Computed values

| Formula | Space group | Case | Functional | Calculated bandgap energy [eV] | experiment |
|---|---|---|---|---|---|
| Pd1 Sn1 Sr1 | Pnma, orthorhombic | no spin | DFT-r2SCAN | 0.00 | - |
| Cs2 I4 Mg1 | I4/mmm, tetragonal | - | DFT-HSE06 | 3.50 | - |
| Cd1 O6 Pt1 Sr3 | C2/c, monoclinic | on the lattice of Sr3CuPtO6 | GW (G0W0 from r2SCAN) | 3.80 | - |
| chalcopyrite CdSiP2 | - | - | evGW0@r2SCAN | 1.94 | band gap 2.2 eV (chalcopyrite, 0 K) |
| Pa1 Sc1 Se4 Tl2 | P2/m, monoclinic | - | DFT-HSE06 | 0.00 | - |
| BiMnO4 | Cmcm | - | DFT-HSE06 | 2.29 | - |
| In1 S6 Sc3 | R3, rhombohedral | - | DFT-HSE06 | 2.39 | - |
| Fr1 O4 Pu1 | P4/mmm, tetragonal | - | r2SCAN+U | 1.21 | - |
| AgCu3Au4Sn4 | C2/m | (010) surface, 6.5 Å film | DFT-HSE06 | 0.00 | - |
| Nb1 Pt3 | P6_3/mmc, hexagonal | - | DFT-HSE06 | 0.00 | - |
| Ag2 Ga2 S5 Zn1 | Cm, monoclinic | - | DFT-r2SCAN | 0.99 | - |
| orthorhombic perovskite YScO3 | - | - | DSH | 7.77 | YScO3 (amorphous): band gap 6.0 eV (film) |
| Hf2 S8 Ta1 Zr1 | C2/m, monoclinic | two-dimensional structure, 1 layer | HSE06+D3(BJ) | 0.00 | - |
| RbAgCdSe2 | Cmme | - | DFT-HSE06 | 2.30 | - |
| Li2 Np1 Te3 | C2/m, monoclinic | - | DFT-HSE06 | 1.42 | - |
| Au5Al | - | (10-10) film, about 13 Å thick ({11-20} on the underlying hexagonal axes) | DFT-HSE06 | 0.00 | - |